Ba5Ga in P4/mmm, No. 123 | DFT-r2SCAN | first-neighbor distance r(Ba–Ga): 3.52 angstrom | Ba–Ba nearest-neighbor distance: 3.78 angstrom